When S3SeVW (P3m1, no. 156) (ε_biax = +0.5% in the (0001) plane) is calculated with DFT (LDA), the net magnetic moment is 0.10 μB per atom.
When the InLaNi(11-21) surface (P-62m, no. 189) (top layer NiIn, then La) is calculated with DFT-r2SCAN, the work function is 3.68 eV.
We ran DFT-r2SCAN on C7V8 (P4332, no. 212) (temperature: 300 K) and found that its cubic forces at classical thermal displacements percent of harmonic is 11 and its four phonon percent of heat carrying phonons scattering is 1.
When Ba5LaPd4 (C2/m, no. 12) is calculated with DFT-r2SCAN, the shear modulus is 10.1 GPa, the Young's modulus is 26.2 GPa, the Poisson ratio is 0.29, the density is 5.36 g/cm³, the hydrostatic bulk modulus is 20.7 GPa and the universal anisotropy index is 0.45.
We ran r2SCAN+rVV10 on C12H17PS (P1, no. 1) and found that its nearest neighbours (C–H) is 1.08 Å, its nearest neighbours (C–C) is 1.39 Å, its nearest neighbours (C–P) is 1.81 Å and its nearest neighbours (P–S) is 1.96 Å.
When ScTc (Pm-3m, no. 221) is calculated with DFT-r2SCAN, the density is 7.02 g/cm³, the cohesive energy is 5.17 eV/atom and the states at Fermi level is 1.325 per eV per atom.
We ran DFT-r2SCAN on Ti3PdO (I4/mcm) and found that its plasma frequency is 2.87 eV, its rms Fermi velocity is 2.52 ×10⁵ m/s, its resistivity times mean free path is 16.3 ×10⁻¹⁶ Ω m², its lowest plasma frequency is 2.53 eV, its highest plasma frequency is 3.44 eV and its resistivity times mean free path along best axis is 12.4 ×10⁻¹⁶ Ω m².
When Zn2GeTe4 (I-42m) is calculated with r2SCAN and r2SCAN+rVV10 (remark: signs depend on the cell's orientation), the Pockels coefficient (r41) is 7.04 pm/V and the Pockels coefficient (r63) is 6.88 pm/V.
When Mg3NSb (Pm-3m, no. 221) is calculated with DFT-r2SCAN, the volume is 16.3 Å³ per atom.
We ran r2SCAN+rVV10 on Ba4OP2 (I4/mmm, no. 139) (remark: has imaginary modes; without LO-TO splitting) and found that its highest zone-center phonon frequency is 272 cm⁻¹.
We ran r2SCAN + spin-orbit coupling on zinc orthostannate (Cmmm, no. 65) (remark: The undoped crystal's own electrons and holes change the coefficient by 10 μV/K or more up to 10¹⁸ per cm³ at 900 K, and the second set's often at heavier doping and lower temperature too. Those values hang on the gap, and on giving electrons and holes the same relaxation time. r2SCAN usually makes a gap too narrow. HSE06 gives these bands a gap of 2.49 eV) and found that its undoped conductivity over relaxation time (a, 900 K) is 0.0048 ×10¹⁸ per Ω m s, its undoped conductivity over relaxation time (b, 900 K) is 0.0040 ×10¹⁸ per Ω m s and its undoped conductivity over relaxation time (c, 900 K) is 0.0037 ×10¹⁸ per Ω m s.
When InSb2Sn (R-3m, no. 166) is calculated with r2SCAN+rVV10, the states at the Fermi level is 0.53 per eV per atom.
We ran DFT-r2SCAN on Ca2GaIn3Ir2 (Cm, no. 8) and found that its plasma frequency is 4.34 eV, its rms Fermi velocity is 5.71 ×10⁵ m/s, its resistivity times mean free path is 15.7 ×10⁻¹⁶ Ω m², its lowest plasma frequency is 2.87 eV, its highest plasma frequency is 5.05 eV and its resistivity times mean free path along best axis is 11.2 ×10⁻¹⁶ Ω m².
When GaSSeTl (P63mc, no. 186) (ε_biax = +3.6% in the (0001) plane) is calculated with PET-MAD-S 1.6+D3(BJ) (machine-learned potential), the energy relative to the unstrained cell is 16.95 meV/atom and the mean in-plane stress, positive in tension is 2.791 GPa.
When BaHf2K3O12W2 (P-4m2, no. 115) is calculated with r2SCAN+rVV10, the formation energy is -2.94 eV per atom.
We ran DFT-r2SCAN on Ba3CF7O3Sc (Cmcm, no. 63) and found that its mean Bader charge (Ba) is 1.73 e, its mean Bader charge (Sc) is 2.21 e, its mean Bader charge (C) is 2.34 e, its mean Bader charge (O) is -1.32 e and its mean Bader charge (F) is -0.83 e.
We ran r2SCAN+U on strontium manganate(VI) (P21/c, no. 14) and found that its electron mass (at 11° from the normal to the ab plane) is 4.0 m_e, its electron mass (along b) is 6.0 m_e and its electron mass (at 11° from a) is 14 m_e.
When CaClFeO2 (C2/m, no. 12) is calculated with r2SCAN+U, the rms displacement along one axis at 298 K (Ca) is 0.096 Å, the rms displacement along one axis at 298 K (Fe) is 0.080 Å, the rms displacement along one axis at 298 K (O) is 0.088 Å and the rms displacement along one axis at 298 K (Cl) is 0.116 Å.
We ran r2SCAN+rVV10 on CH7F5N6O2S (P-1, no. 2) and found that its electron density of states mass is 11 m_e, its effective density of conduction states at 300 K is 9.1e+20 per cm³, its distance to the next conduction band is 0.04 eV, its hole density of states mass is 21 m_e, its effective density of valence states at 300 K is 2.4e+21 per cm³ and its distance to the next valence band is 0.03 eV.
When AlBaO5Pa (C2/c, no. 15) is calculated with DFT-HSE06, the calculated band gap is 5.31 eV.
When N3ZnZr6 (P21/m, no. 11) is calculated with DFT-r2SCAN, the shear modulus is 83.2 GPa, the Young's modulus is 210 GPa, the Poisson ratio is 0.26, the density is 6.80 g/cm³, the hydrostatic bulk modulus is 148 GPa and the universal anisotropy index is 0.17.
We ran r2SCAN+rVV10 on F-43m LiZnN(110) with an I41md NbP(001) overlayer and found that its shortest distance across is 1.97 Å.
When Mo on V's site in K3VO3S (P21/m) is calculated with r2SCAN with HSE06 band edges (remark: further charges may be stable), the transition level above valence band (+1/0) is 2.94 eV and the transition level below conduction band (+1/0) is 1.40 eV.
We ran r2SCAN+U+rVV10 on AtCl3Mn2 (P-3m1, no. 164) and found that its distance to the next valence band of its spin is 0.00 eV.
When Br2I4Sn3 (P-3m1, no. 164) is calculated with GW (G0W0@r2SCAN), the calculated band gap is 2.72 eV.
When Cu5Ni2Pt4 (P2/m, no. 10) is calculated with DFT-r2SCAN, the volume is 13.1 Å³ per atom.
We ran r2SCAN+rVV10 on C8H11ClCuN2O3S (P-1, no. 2) and found that its distance to the next valence band of its spin is 0.02 eV and its distance to the valence top of the other spin is 0.07 eV.
When O20SnTi9 (C2/m, no. 12) is calculated with DFT-r2SCAN, the nearest neighbours (Ti–O) is 1.89 Å and the nearest neighbours (Sn–O) is 2.04 Å.
We ran MACE-MPA-0 (machine-learned potential) on neptunium trihydride (P-3m1, no. 164) (ε_biax = +3.6% in the (0001) plane) (remark: doubtful) and found that its energy relative to the unstrained cell is 17.41 meV/atom and its mean in-plane stress, positive in tension is 7.339 GPa.
When CaFeO6Te (P312, no. 149) is calculated with r2SCAN+U and PBEsol+U, the highest polar longitudinal frequency is 698 cm-1.
We ran DFT-r2SCAN on BiInO4 (P2/c, no. 13) and found that its calculated band gap is 0.23 eV.
We ran SevenNet-l3i5 (machine-learned potential) on Cl2K4O (I4/mmm, no. 139) and found that its lowest optical phonon at the zone centre (negative if imaginary) is 37.08 cm⁻¹.